DFT results

Sr3Al3Ge2SbO14 (P321), Si(Sb), Δμ at the growth limit of lowest defect ΔH_f; r²SCAN with HSE06 band edges (remark: further charges may be stable); formation energy with Fermi level at valence band top (charge 0): 2.21 eV; formation energy with Fermi level at valence band top (charge -1): 4.48 eV
Ni2CuAl (I4/mmm); r²SCAN; states at the Fermi level per eV per atom of its element (Ni 3d): 0.30; states at the Fermi level per eV per atom of its element (Cu 3d): 0.11; states at the Fermi level per eV per atom of its element (Al 3p): 0.23
CoGe13Si17P (Pm); r²SCAN; volume: 20.8 Å³/atom
MgAs2 (I4122), Sn on As's site; r²SCAN with HSE06 band edges; emission width at 300 K (hole capture at charge -1): 0.25 eV
KAgPo (P4/nmm); PET-MAD-S 1.6 (machine-learned potential); formation energy: -0.63 eV/atom
spinel magnesium ferrite, temperature: 300 K; r²SCAN+U; frequency below which heat is carried (50%): 64 cm-1; frequency below which heat is carried (90%): 166 cm-1
CsAg2BrCl2 (P21/m); HSE06; calculated least direct gap: 3.30 eV; calculated band gap with spin-orbit coupling: 3.26 eV
NbFeP2 (niobium iron phosphide) (Pnma); r²SCAN; plasma frequency: 2.53 eV; rms Fermi velocity: 2.72 ×10⁵ m/s; resistivity times mean free path: 23.8 ×10⁻¹⁶ Ω m²; lowest plasma frequency: 2.12 eV; highest plasma frequency: 2.74 eV; resistivity times mean free path along best axis: 18.8 ×10⁻¹⁶ Ω m²
MgCd2ZnTe4 (magnesium cadmium zinc telluride) (I-4), Li(Zn); r²SCAN+rVV10 with HSE06 band edges; transition level above valence band (0/-1): 0.10 eV; transition level below conduction band (0/-1): 2.04 eV
Sc-Cu-Zn compound Sc2Cu2Zn15 (R-3m); r²SCAN; interband ε2 (3 eV): 23; interband ε2 (5 eV): 5.9
a-SiZrBOx (Si:Zr:B = 64:23:13); r²SCAN with HSE06's shift (remark: a learned potential made the glass); calculated Tauc gap: 5.922 eV; refractive index at 633 nm: 1.635
ilmenite sodium bismuthate(V) (R-3); r²SCAN shifted to the HSE06 gap; refractive index at 589 nm (across c): 2.15; refractive index at 589 nm (along c): 2.04